When IrCr4V5 [P4/mmm] is calculated with DFT (r2SCAN), the convex hull distance ΔE_hull is 102 meV/atom, the atomisation energy per atom is 4.58 eV per atom, the total density of states (TDOS) at E_F is 0.64 per eV per atom, the unrenormalised electronic heat capacity coefficient is 15.1 mJ/(mol K²), the volumetric mass density is 8.47 g/cm³ and the heat of formation with spin-orbit effects included is -0.135 eV per atom.
When Rh2MgLi4Ge [P-4m2] is calculated with DFT (r2SCAN), the convex hull distance ΔE_hull is 45 meV/atom, the atomisation energy per atom is 3.23 eV per atom, the total density of states (TDOS) at E_F is 0.27 per eV per atom, the unrenormalised electronic heat capacity coefficient is 5.12 mJ/(mol K²) and the volumetric mass density is 4.93 g/cm³.
We ran DFT (r2SCAN) on NbAuSe2 [P63/mmc] and found that its convex hull distance ΔE_hull is 64 meV/atom, its atomisation energy per atom is 4.42 eV per atom, its total density of states (TDOS) at E_F is 0.10 per eV per atom, its unrenormalised electronic heat capacity coefficient is 0.96 mJ/(mol K²), its volumetric mass density is 8.68 g/cm³ and its heat of formation with spin-orbit effects included is -0.677 eV per atom.
We ran r2SCAN+rVV10 on AuY7Se5 [Cmcm] and found that its convex hull distance ΔE_hull is 14 meV/atom, its atomisation energy per atom is 5.41 eV per atom, its total density of states (TDOS) at E_F is 0.53 per eV per atom, its unrenormalised electronic heat capacity coefficient is 16.4 mJ/(mol K²), its volumetric mass density is 6.27 g/cm³ and its heat of formation with spin-orbit effects included is -1.739 eV per atom.
We ran DFT (r2SCAN) on GaCu6Pd12 [R-3] and found that its convex hull distance ΔE_hull is 33 meV/atom, its atomisation energy per atom is 4.13 eV per atom, its total density of states (TDOS) at E_F is 0.65 per eV per atom, its unrenormalised electronic heat capacity coefficient is 29.1 mJ/(mol K²) and its volumetric mass density is 10.89 g/cm³.
We ran r2SCAN+rVV10 on BaGe2Te4 [I4/m] and found that its convex hull distance ΔE_hull is 123 meV/atom, its atomisation energy per atom is 3.47 eV per atom, its total density of states (TDOS) at E_F is 0.26 per eV per atom, its unrenormalised electronic heat capacity coefficient is 4.20 mJ/(mol K²), its volumetric mass density is 5.45 g/cm³ and its heat of formation with spin-orbit effects included is -0.552 eV per atom.
When Sn2Cu2Gd [P4/nmm] is calculated with DFT (r2SCAN), the convex hull distance ΔE_hull is 20 meV/atom, the atomisation energy per atom is 4.04 eV per atom, the total density of states (TDOS) at E_F is 0.30 per eV per atom, the unrenormalised electronic heat capacity coefficient is 3.50 mJ/(mol K²), the volumetric mass density is 8.49 g/cm³ and the heat of formation with spin-orbit effects included is -0.373 eV per atom.
When InCu2Ba5 [I4/mcm] is calculated with DFT (r2SCAN), the convex hull distance ΔE_hull is 58 meV/atom, the atomisation energy per atom is 2.68 eV per atom, the total density of states (TDOS) at E_F is 0.87 per eV per atom, the unrenormalised electronic heat capacity coefficient is 16.48 mJ/(mol K²) and the volumetric mass density is 4.80 g/cm³.
When Cu9YLa2 [R-3m] is calculated with DFT (r2SCAN), the convex hull distance ΔE_hull is 67 meV/atom, the atomisation energy per atom is 4.05 eV per atom, the total density of states (TDOS) at E_F is 0.60 per eV per atom, the unrenormalised electronic heat capacity coefficient is 17.0 mJ/(mol K²) and the volumetric mass density is 7.95 g/cm³.
When Bi2PdSr [P4/nmm] is calculated with r2SCAN+rVV10, the convex hull distance ΔE_hull is 32 meV/atom, the atomisation energy per atom is 3.52 eV per atom, the total density of states (TDOS) at E_F is 0.52 per eV per atom, the unrenormalised electronic heat capacity coefficient is 4.92 mJ/(mol K²), the volumetric mass density is 9.02 g/cm³ and the heat of formation with spin-orbit effects included is -0.623 eV per atom.
When Ga4CuPt2Ba [R-3m] is calculated with DFT (r2SCAN), the convex hull distance ΔE_hull is 100 meV/atom, the atomisation energy per atom is 4.15 eV per atom, the total density of states (TDOS) at E_F is 0.40 per eV per atom, the unrenormalised electronic heat capacity coefficient is 7.52 mJ/(mol K²), the volumetric mass density is 9.38 g/cm³ and the heat of formation with spin-orbit effects included is -0.553 eV per atom.
We ran DFT (r2SCAN) on Al3Pt4Mn [R-3m] and found that its convex hull distance ΔE_hull is 81 meV/atom, its atomisation energy per atom is 5.53 eV per atom, its total density of states (TDOS) at E_F is 0.28 per eV per atom, its unrenormalised electronic heat capacity coefficient is 5.36 mJ/(mol K²), its volumetric mass density is 13 g/cm³ and its heat of formation with spin-orbit effects included is -0.909 eV per atom.
We ran DFT (r2SCAN) on Ga4IrRh2Sr [R-3m] and found that its convex hull distance ΔE_hull is 88 meV/atom, its atomisation energy per atom is 4.51 eV per atom, its total density of states (TDOS) at E_F is 0.42 per eV per atom, its unrenormalised electronic heat capacity coefficient is 7.84 mJ/(mol K²), its volumetric mass density is 8.89 g/cm³ and its heat of formation with spin-orbit effects included is -0.603 eV per atom.
When Ni5Ga [C2/m] is calculated with DFT (r2SCAN), the convex hull distance ΔE_hull is 30 meV/atom, the atomisation energy per atom is 4.51 eV per atom, the total density of states (TDOS) at E_F is 0.88 per eV per atom, the unrenormalised electronic heat capacity coefficient is 12.48 mJ/(mol K²) and the volumetric mass density is 9.22 g/cm³.
When Ir3NiSc2Si4 [P-4m2] is calculated with DFT (r2SCAN), the convex hull distance ΔE_hull is 46 meV/atom, the atomisation energy per atom is 6.23 eV per atom, the total density of states (TDOS) at E_F is 0.38 per eV per atom, the unrenormalised electronic heat capacity coefficient is 9.0 mJ/(mol K²), the volumetric mass density is 9.09 g/cm³ and the heat of formation with spin-orbit effects included is -0.948 eV per atom.
When SnMn5 [Cmmm] is calculated with DFT (r2SCAN), the convex hull distance ΔE_hull is 0.0 meV/atom, the atomisation energy per atom is 3.28 eV per atom, the total density of states (TDOS) at E_F is 0.48 per eV per atom, the unrenormalised electronic heat capacity coefficient is 6.78 mJ/(mol K²), the volumetric mass density is 6.75 g/cm³ and the heat of formation with spin-orbit effects included is -0.044 eV per atom.
When Hg3NaCs4F12 [Im-3m] is calculated with DFT (r2SCAN), the convex hull distance ΔE_hull is 0.0 meV/atom, the atomisation energy per atom is 3.08 eV per atom, the total density of states (TDOS) at E_F is 0.27 per eV per atom, the unrenormalised electronic heat capacity coefficient is 12.6 mJ/(mol K²), the volumetric mass density is 6.12 g/cm³ and the heat of formation with spin-orbit effects included is -2.294 eV per atom.
When PtAcGeO6 [P312] is calculated with DFT (r2SCAN), the convex hull distance ΔE_hull is 59 meV/atom, the atomisation energy per atom is 5.25 eV per atom, the total density of states (TDOS) at E_F is 0.25 per eV per atom, the unrenormalised electronic heat capacity coefficient is 5.22 mJ/(mol K²), the volumetric mass density is 7.95 g/cm³ and the heat of formation with spin-orbit effects included is -1.915 eV per atom.
We ran DFT (r2SCAN) on Ni9MnVNb [R3m] and found that its convex hull distance ΔE_hull is 32 meV/atom, its atomisation energy per atom is 4.89 eV per atom, its total density of states (TDOS) at E_F is 0.39 per eV per atom, its unrenormalised electronic heat capacity coefficient is 10.9 mJ/(mol K²) and its volumetric mass density is 8.84 g/cm³.
When CoNiP [Pnma] is calculated with DFT (r2SCAN), the convex hull distance ΔE_hull is 70 meV/atom, the atomisation energy per atom is 4.69 eV per atom, the total density of states (TDOS) at E_F is 0.31 per eV per atom, the unrenormalised electronic heat capacity coefficient is 2.19 mJ/(mol K²) and the volumetric mass density is 7.79 g/cm³.
We ran DFT (r2SCAN) on Ta2Ru5Si [Pbam] and found that its convex hull distance ΔE_hull is 0.0 meV/atom, its atomisation energy per atom is 7.01 eV per atom, its total density of states (TDOS) at E_F is 0.51 per eV per atom, its unrenormalised electronic heat capacity coefficient is 9.68 mJ/(mol K²), its volumetric mass density is 13.02 g/cm³ and its heat of formation with spin-orbit effects included is -0.508 eV per atom.
When Sn2CaP2 [R-3m] is calculated with r2SCAN+rVV10, the convex hull distance ΔE_hull is 0.0 meV/atom, the atomisation energy per atom is 3.86 eV per atom, the total density of states (TDOS) at E_F is 0.08 per eV per atom, the unrenormalised electronic heat capacity coefficient is 0.95 mJ/(mol K²), the volumetric mass density is 4.65 g/cm³ and the heat of formation with spin-orbit effects included is -0.608 eV per atom.
When Al3Zr5P [P63/mcm] is calculated with DFT (r2SCAN), the convex hull distance ΔE_hull is 59 meV/atom, the atomisation energy per atom is 5.44 eV per atom, the total density of states (TDOS) at E_F is 0.68 per eV per atom, the unrenormalised electronic heat capacity coefficient is 14.49 mJ/(mol K²) and the volumetric mass density is 5.26 g/cm³.
When ScYSb2 [P4/mmm] is calculated with r2SCAN+rVV10, the convex hull distance ΔE_hull is 39 meV/atom, the atomisation energy per atom is 4.77 eV per atom, the total density of states (TDOS) at E_F is 0.13 per eV per atom, the unrenormalised electronic heat capacity coefficient is 1.20 mJ/(mol K²), the volumetric mass density is 5.70 g/cm³ and the heat of formation with spin-orbit effects included is -1.231 eV per atom.